DFT results

DFT-r2SCAN gives Ag2GaBSe4 in I-4 (at 300 K) a median free path ℓ of the phonons that carry heat of 4.0 nm, a median group speed of heat-conducting phonon modes of 1.3 km s⁻¹ and a median phonon scattering time for heat-carrying modes of 3.6 ps.